First-principles data

When MnNiRuSn (#216) is calculated with r2SCAN meta-GGA, the mean Bader charge (Mn) is 0.71 e, the mean Bader charge (Ni) is -0.28 e, the mean Bader charge (Ru) is -0.85 e and the mean Bader charge (Sn) is 0.42 e.

We ran r2SCAN meta-GGA on Ta2Ni2Pt (P4/mbm) and found that its shear modulus is 118 GPa, its Young's modulus is 307 GPa, its Poisson ratio is 0.30, its density is 15.7 g/cm³, its hydrostatic bulk modulus is 258 GPa and its universal anisotropy index is 0.15.

We ran r2SCAN meta-GGA on Li3Sc(BO3)2 (#14) and found that its highest phonon frequency is 1412 cm-1, its highest longitudinal phonon frequency at gamma is 1412 cm-1, its mean phonon frequency is 517 cm-1, its Debye temperature of the mean phonon frequency is 991 K, its widest phonon gap is 238 cm-1 and its zero point energy is 96.1 meV/atom.

We ran r2SCAN meta-GGA on manganese disulphide (#58) and found that its permittivity at 633 nm (ε1) is 6.9 and its permittivity at 633 nm (ε2) is 14.

We ran r2SCAN meta-GGA on a (121)-oriented TiNi6Zn5 surface (#10) (spin polarization neglected) and found that its surface energy is 1.73 J/m2.

We ran r2SCAN meta-GGA on K2Cu2HfSe4 (#12) and found that its energy above hull is 1 meV/atom, its cohesive energy is 4.03 eV/atom, its density is 5.56 g/cm³ and its formation energy with spin-orbit coupling is -1.144 eV/atom.

We ran DFT (PBEsol) on Ca6HfS8 (Fm-3m) (+1.5% uniaxial strain along [111]) and found that its theoretical band gap is 2.08 eV.

We ran r2SCAN+rVV10 on amorphous germanium-silicon-tellurium-selenium (29 at.% Ge, 24 at.% Si, 31 at.% Te and 16 at.% Se) (remark: a learned potential made the glass) and found that its density is 4.60 g/cm³.